Simulation summary

1. SrZr<sub>4</sub>(AsO<sub>4</sub>)<sub>6</sub> [R-3, no. 148], valence-band holes: HSE06 + spin-orbit coupling (remark: The holes are so heavy that they may hop rather than move in bands, which the calculation assumes) Seebeck coefficient α for a doping density of 1e+18/cm³ at 300 K 775 μV/K, Seebeck coefficient α for a doping density of 1e+19/cm³ at 300 K 577 μV/K, Seebeck coefficient α for a doping density of 1e+20/cm³ at 300 K 378 μV/K, Seebeck coefficient α for a doping density of 1e+21/cm³ at 300 K 175 μV/K